First-principles data

Q: What does r2SCAN+rVV10 give for stibnite (antimony sulfide)?
A: The isotropic shear modulus is 16.8 GPa, the isotropic Young's modulus is 42.2 GPa, the isotropic Poisson's ratio is 0.254, the elastic constant C11 is 33.2 GPa, the elastic constant C12 is 16.7 GPa and the elastic constant C13 is 12.9 GPa.

Q: What does r2SCAN+rVV10 give for C21H14N2O3 (P21)?
A: The electrons per atom (filled shells, C 2p) is 2.7, the band centre from the valence band top (filled shells, C 2p) is -5.31 eV, the electrons per atom (filled shells, H 1s) is 0.7, the band centre from the valence band top (filled shells, H 1s) is -6.10 eV, the electrons per atom (filled shells, O 2p) is 4.4 and the band centre from the valence band top (filled shells, O 2p) is -4.65 eV.